r²SCAN run on orthorhombic Sc₆AgIn₅ in Cmmm finished: shear modulus = 35.4 GPa, Young's modulus = 91.5 GPa, Poisson ratio = 0.29, density = 6.02 g/cm³, hydrostatic bulk modulus = 74.0 GPa, universal anisotropy index = 1.9
r²SCAN run on LiVO2F2 in P21/m finished: distance to the next valence band = 0.38 eV
r²SCAN run on HfNbAu6 in C2/m finished: resistivity times mean free path along worst axis = 15.6 ×10⁻¹⁶ Ω m²
HSE06 run on hexagonal ordered Ba₀.₅Ca₀.₅Si₂ in P6/mmm finished: theoretical band gap = 0.0 eV
AM05 run on orthorhombic BaSr₂O₃ in Immm finished: lowest optical phonon at the zone centre (negative if imaginary) = 80.71 cm⁻¹
LDA run on Zr2VAl3 in R-3m, spins alternating (10-10) planes finished: theoretical band gap = 0.0 eV
r2SCAN+rVV10 run on Ba2Cd2O2TeS in P3m1 finished: electrons per atom (filled shells, Ba 5p) = 5.9, band centre from the valence band top (filled shells, Ba 5p) = -11.79 eV, electrons per atom (filled shells, Cd 4d) = 9.9, band centre from the valence band top (filled shells, Cd 4d) = -8.22 eV, electrons per atom (filled shells, O 2p) = 5.4, band centre from the valence band top (filled shells, O 2p) = -1.92 eV
HSE06 run on trigonal CsIn₃Br₈ in P-3m1 finished: theoretical least direct gap = 3.01 eV, theoretical band gap with spin-orbit coupling = 2.67 eV
PBEsol run on trigonal Ba₆RhSb₂ in P31m, neutral missing Ba atom (v_Ba) (11-fold site), 27-atom cell (remark: doubtful: a label or description may not fit the structure that was computed) finished: mean outward shift of the defect site's first shell of neighbours = -0.300 Å, largest shift of a host atom = 3.140 Å
r²SCAN run on TaCoRhGa in F-43m finished: energy of formation = -0.5 eV per atom
r²SCAN run on rhombohedral Zn₃GaAlSe₆ in R3 finished: gap slope with pressure = 71.9 meV/GPa, theoretical gap slope with log volume = -3.30 eV, theoretical least direct gap slope with log volume = -3.37 eV, hydrostatic bulk modulus = 45.9 GPa
HSE06 + spin-orbit coupling run on Si₀.₁₅₆₂₅Ge₀.₇₈₁₂₅Sn₀.₀₆₂₅/Ge₀.₁₈₇₅Si₀.₈₁₂₅ heterostructure on a (001) Si₀.₇₅Ge₀.₂₅ substrate finished: electron barrier from the first layer into the second = -0.270 eV, hole barrier from the first layer into the second = 0.782 eV, theoretical first layer's gap = 0.495 eV, theoretical second layer's gap = 1.01 eV
r2SCAN+rVV10 run on orthorhombic Ag₂GeTe₃ in Cmc2₁ finished: energy above hull = 19 meV/atom, cohesive energy = 3.03 eV/atom, density = 6.04 g/cm³, formation energy with spin-orbit coupling = -0.041 eV/atom
r²SCAN run on rhombohedral Cd₂HgMg₂S₅ in R3m finished: hole mass (harmonic mean over directions) = 0.472 m_e
HSE06 run on trigonal Ag₂NiTi₂Se₆ in P-31m finished: theoretical least direct gap = 1.07 eV
r2SCAN + spin-orbit coupling run on Pd3Ga7 in Im-3m (remark: The undoped crystal's own electrons and holes change the coefficient by 10 μV/K or more up to 10²¹ per cm³ at 300 K, up to 10²¹ at 600 K and up to 10²¹ at 900 K, and the second set's often at heavier doping and lower temperature too. Those values hang on the overlap, and on giving electrons and holes the same relaxation time. HSE06 gives these bands no gap) finished: undoped Seebeck coefficient (300 K) = 2 μV/K, undoped Seebeck coefficient (600 K) = 3 μV/K, undoped Seebeck coefficient (900 K) = 5 μV/K